DFT results

r2SCAN gives Cr3 Ge3 Nb1 Ti2 (#38) a magnetic moment of 0.6 μB per atom.
HSE06+SOC gives free carriers (electrons) in Cu2 Hg1 Se4 Si1 (#31) a peak relaxation-time-normalized power factor at room temperature of 1.4 ×10¹⁰ W/(m K² s), a peak relaxation-time-normalized power factor at 600 K of 3.7 ×10¹⁰ W/(m K² s) and a peak relaxation-time-normalized power factor at 900 K of 8.8 ×10¹⁰ W/(m K² s).
HSE06 predicts that Ba2ScBiO6 (R-3) (-1% biaxial strain in the (0001) plane) (remark: doubtful) has a calculated band-gap energy of 3.8 eV.
r2SCAN shifted to the HSE06 gap gives CuTa2O6 (Pmmm) a real part of the refractive index for E ∥ a at 589 nm of 2.24, a refractive index for 589 nm light polarised parallel to the b-axis of 2.18 and an index of refraction for c-polarized light (589 nm) of 2.19.